Calculated properties

DFT-r2SCAN predicts that Pb2Sc5Hf2N6 [P63/mmc, hexagonal] has a unit-cell volume (Z = 2) of 442.8 Å³.

r²SCAN+rVV10 predicts that Co2Nb4Te13 [C2/m, monoclinic] has a unit cell volume of 1038 Å³ and a number of formula units Z of 2.

DFT-r2SCAN gives ThBe13 [Fm-3c, cubic] a unit cell volume of 1110 Å³, a number of formula units Z of 8 and a volume per atom of 9.910 Å³.

DFT-PBEsol gives fluorite-type SrCl2 [Fm-3m] a conventional cell volume (Z = 4) of 329.9 Å³.

DFT-PBEsol predicts that HfGe [Pnma] has a cell volume V (8 atoms) of 142.5 Å³.

DFT-PBEsol predicts that PtNi3Ge4 [Pm, monoclinic] has a cell volume V of 111.1 Å³ and a number of atoms in the cell of 8.

DFT-r2SCAN predicts that monoclinic gallium(III) oxide has a unit-cell volume (20 atoms) of 210.0 Å³ and a volume per atom of 10.50 Å³.

r²SCAN-L gives Ni3AuIn4 [Im-3m, cubic] a volume of the unit cell (16 atoms) of 268.1 Å³.